Simulation summary

(110) beta-Mn-type Al2Mo3C surface | r2SCAN | r2SCAN molecular adsorption energy of N2 -1.02 eV